Simulation summary

MoO2Br2 (Cc); vdW-DF2; volume of the unit cell (Z = 4) 480.0 Å³
CdBeSeTe (P3m1); PBE; volume of the unit cell 104.1 Å³; number of atoms in the cell 4
Ga2AlB2As5 (R3m); r2SCAN; volume of the unit cell (hexagonal axes, 60 atoms) 1147 Å³; volume per atom 19.11 Å³
MnNiGe (P-62m); r2SCAN; volume of the unit cell (9 atoms) 119.2 Å³